Calculated properties

Calculations on CsLiCd3O4 (Cm, no. 8) with PBEsol yield a cell volume of 283.0 Å³ and a number of atoms in the cell of 18.
With r2SCAN, we obtain for Hf2Mn3Si (P6_3/mmc, no. 194) a cell volume (12 atoms) of 180.6 Å³.
With r2SCAN, we obtain for Ba3Mn2Sc2Si2O5 (I4/mmm, no. 139) a cell volume (28 atoms) of 501.5 Å³.
With PBEsol, we obtain for MnGaSe2I (P2/m, no. 10) a cell volume (Z = 1) of 128.3 Å³.